Calculated properties

Task: estimate the r2SCAN result for CdBaOS (space group P6$_{3}$mc).
Answer: density of states effective mass for electrons 0.29 m_e, effective density of states at the conduction band edge at 300 K 4e+18 cm⁻³, energy distance from the lowest conduction band to the next 0.44 eV, m$_{h}$* 3.5 m_e, valence-band density-of-states effective mass 7.0 m_e and N$_{v}$ at 300 K 4.6e+20 cm⁻³